Compound; Symmetry; Method; Result
BaSi4O9; P-6c2; r²SCAN+rVV10; "cell volume 341.6 Å³; number of formula units Z 2"
In3P2As; Pmm2; PET-OMat-S+D3(BJ) (machine-learned potential); "cell volume (12 atoms) 318.4 Å³; volume per atom 26.54 Å³"
InBiS2; R-3m; optPBE-vdW; unit cell volume (hexagonal axes, 12 atoms) 320.1 Å³
Na2TlSb; Fm-3m; HSE; "unit-cell volume 432.0 Å³; number of atoms in the cell 16"
SrNi3Ga2; Cmmm; r²SCAN; volume of the unit cell (Z = 2) 188.0 Å³
Pd2Ga; Pnma; DFT-LDA; "unit cell volume 166.9 Å³; number of formula units Z 4"
A15 V3Pt; Pm-3n; GGA-PBE; "unit cell volume 111.4 Å³; number of formula units Z 2"
fluorite HfH2; Fm-3m; PET-MAD-S 1.6 (machine-learned potential); unit cell volume (Z = 4) 104.2 Å³
Sr4SSe3; Cmmm; TM; "volume of the unit cell 473.0 Å³; number of formula units Z 2"
SnGe2SiO8; P2; GGA-PBEsol; "volume of the unit cell 114.0 Å³; number of atoms in the cell 12"
Ir3Pd; R-3m; GGA-PBEsol; cell volume V (hexagonal axes, 12 atoms) 170.0 Å³
Ga4N3As; P3m1; PET-OMat-S (machine-learned potential); unit cell volume (8 atoms) 113.6 Å³